compound & space group & theory & remark & result \\
\hline
CuF$_2$ & Pbca & r2SCAN shifted to the HSE06 gap & - & E$_{onset}$ (direct absorption, α = 1/μm) 5.02 eV; calculated blueshift of the absorption onset from the bandgap 0.06 eV; E$_{onset}$ (direct absorption, α = 10/μm) 5.06 eV; direct absorption coefficient at 589 nm 0.00 per μm; ideal PCE at 0.5 μm absorber thickness (direct transitions only) 0.0 % \\
In$_3$AlSb$_3$As & Pmm2 & DFT-r2SCAN & doubtful: the gap is so narrow that the bands may be inverted & harmonic mean of the directional hole effective masses 0.061 mₑ \\